Computed values

Sb2Se3 (C2/m, #12) | PBE+D3 | unit-cell volume (20 atoms) 558.8 Å³